Computed values

[DFT-r2SCAN] ThMn2GaGe [I4mm]: crystallographic density Dx = 8.45 g/cc, decomposition energy ΔEd (compound minus competing phases) = 12 meV atom⁻¹, E_coh = 4.35 eV/atom, total DOS at the Fermi energy = 0.49 per eV per atom
[DFT-r2SCAN] SrTh3Si8 [P6/mmm]: crystallographic density Dx = 6.69 g/cc, decomposition energy ΔEd (compound minus competing phases) = 30 meV atom⁻¹, E_coh = 5.29 eV/atom, total DOS at the Fermi energy = 0.49 per eV per atom
[DFT-PBEsol] Lu2Pt2In [P4/mbm]: crystallographic density Dx = 13.94 g/cc, mean NN distance = 2.830 Å, unit-cell edge length a = 7.634 Å, c-axis length = 3.495 Å, mean distance d_avg of the 6 nearest atoms from the Lu site = 2.853 Å
[a learned potential] amorphous aluminum silicon oxynitride (Al0.54Si0.46O0.938N0.528): dens. = 2.831 g/cc, number density = 84.257 atoms/nm³, average cation coordination = 4.146
[DFT-PBEsol] AgAuZnSiTe4 [I-4]: crystallographic density Dx = 6.518 g/cc, mean NN distance = 2.612 Å, unit-cell edge length a = 6.089 Å, c-axis length = 12.49 Å, mean distance d_avg of the 4 nearest atoms from the Au site = 2.689 Å
[DFT-r2SCAN] AgRh(PO4)2 [P-1]: crystallographic density Dx = 4.60 g/cc
[r²SCAN+rVV10] defect chalcopyrite CdAl2Te4 [I-4]: crystallographic density Dx = 4.97 g/cc, decomposition energy ΔEd (compound minus competing phases) = -26 meV atom⁻¹, E_coh = 3.25 eV/atom; vs lab value: density = 5.1 g/cm³ (defect chalcopyrite (uncertain))
[DFT-PBEsol] rock-salt gallium telluride [Fm-3m], under biaxial strain of +1.5% in the (001) plane: crystallographic density Dx = 6.604 g/cc, mean NN distance = 2.870 Å, smallest first-neighbour distance of gallium = 2.870 Å, first-shell Ga bond distance (max.) = 2.940 Å, (001) out-of-plane strain = -0.945 %; vs lab value: unstrained GaTe (monoclinic, C2/m): density = 5.44 g/cm³